Compound, Symmetry, System, Theory, Result
Sr2Pt3AuAl4, P-4m2, -, r2SCAN, occupation n_5d per Pt atom 9.2; band center ε_5d − EF of occupied Pt states -3.67 eV; occupation n_5d per Au atom 9.6; band center ε_5d − EF of occupied Au states -5.55 eV; occupation n_3p per Al atom 2.3; band center ε_3p − EF of occupied Al states -3.28 eV
Ta2CrMn, Fm-3m, -, r2SCAN, DOS at the Fermi level (SOC included) 0.58 per eV per atom; SOC-corrected cohesive energy 5.47 eV/atom
ordered Mg0.6Zn0.4O, C2/m, under biaxial strain of -1.5% in the (010) plane, PBEsol, lowest Γ-point phonon frequency excluding acoustic modes (imaginary reported as negative) 139.2 cm^-1
V2WO8, Cm, "vanadium-on-W antisite defect, defect formation energy minimized over growth conditions", r2SCAN with HSE06 band edges, "defect formation energy ΔHD,q (q = -1, EF = EV) 2.40 eV"